Simulation summary

CaIrSn [P4/nmm] | DFT-r2SCAN | imaginary part of the interband dielectric function at 3 eV 12 | imaginary part of the interband dielectric function at 5 eV 6.9
C30H30Dy2N2O16 [P-1] | r2SCAN+rVV10 | C11 51.3 GPa | C12 25.0 GPa | C13 28.2 GPa | C22 62.9 GPa | C23 15.2 GPa | C33 26.5 GPa
cadmium monoxide [P3m1], electrons as charge carriers | r2SCAN + spin-orbit coupling (remark: The undoped crystal's own electrons and holes change the coefficient by 10 μV/K or more up to 10¹⁸ per cm³ at 300 K, up to 10¹⁸ at 600 K and up to 10¹⁹ at 900 K, and the second set's often at heavier doping and lower temperature too. Those values hang on the gap, and on giving electrons and holes the same relaxation time. r2SCAN usually makes a gap too narrow) | peak τ-scaled power factor σS²/τ at 300 K under the constraint abs(S) ≥ 100 μV K⁻¹ 0.75 ×10¹⁰ W/(m K² s) | peak τ-scaled power factor σS²/τ at 600 K under the constraint abs(S) ≥ 100 μV K⁻¹ 2.4 ×10¹⁰ W/(m K² s)
Ba2PtGa [R3m] | r2SCAN+rVV10 | Vzz at the Ga nucleus 8.32 ×10²¹ V/m² | Ga-site field-gradient asymmetry parameter 0.00 | magnitude of the Ga quadrupole coupling constant 34.4 MHz | highest NQR transition frequency for Ga 17.2 MHz
GdBe2B4O8(BO3) [Pna21] | DFT-r2SCAN | Vzz at the Gd nucleus -15.8 ×10²¹ V/m² | Gd-site field-gradient asymmetry parameter 0.97 | magnitude of the Gd quadrupole coupling constant 484 MHz | highest NQR transition frequency for Gd 278 MHz
GaAl2N3 [Cm] | DFT-r2SCAN (remark: signs depend on the cell's orientation) | piezoelectric matrix element d31 (strain-charge form) -2.3 pC/N | piezoelectric matrix element d32 (strain-charge form) 1.0 pC/N | piezoelectric matrix element d33 (strain-charge form) 1.2 pC/N | piezoelectric matrix element d35 (strain-charge form) 0.7 pC/N
V2Ru3Pt [I41/amd] | DFT-r2SCAN | lightness in the CIE L*a*b* color space 85 | CIELAB a* (+ red, − green) 2 | CIELAB b* -1 | C* value in CIELAB color space 2
CuAu-ordered InAlAs2 [P-4m2] | r2SCAN+rVV10 | net spin moment 0.00 μB/atom
BaTiO3/Ba0.5Sr0.5TiO3 on SrTiO3(001) | a dielectric-dependent hybrid + spin-orbit coupling | VBO (BaTiO3 relative to Ba0.5Sr0.5TiO3) 0.017 eV | computed Eg(BaTiO3) 3.203 eV | computed Eg(Ba0.5Sr0.5TiO3) 3.300 eV
Mo2Sb2O11 [R-3m], electrons as charge carriers | HSE06 + spin-orbit coupling | Seebeck coefficient S at T = 600 K and doping concentration 1e+18 cm⁻³ -616 μV/K | Seebeck coefficient S at T = 600 K and doping concentration 1e+19 cm⁻³ -418 μV/K | Seebeck coefficient S at T = 600 K and doping concentration 1e+20 cm⁻³ -224 μV/K | Seebeck coefficient S at T = 600 K and doping concentration 1e+21 cm⁻³ -90 μV/K
Na2Mg(SeO4)2·2H2O [P-1], electrons as charge carriers | HSE06 + spin-orbit coupling | Seebeck coefficient S at T = 600 K and doping concentration 1e+18 cm⁻³ -501 μV/K | Seebeck coefficient S at T = 600 K and doping concentration 1e+19 cm⁻³ -305 μV/K | Seebeck coefficient S at T = 600 K and doping concentration 1e+20 cm⁻³ -129 μV/K
MgAlSbTe [R3m] | DFT-HSE06 | computed smallest direct gap 2.15 eV